tin monocarbide (SnC) (space group #186)
functional: GGA-PBEsol
cell volume: 127.4 Å³
number of formula units Z: 4
volume per atom: 15.92 Å³

In2Ga2PSb3 (space group P3m1)
functional: PET-OMat-S (machine-learned potential)
cell volume: 247.7 Å³
number of formula units Z: 1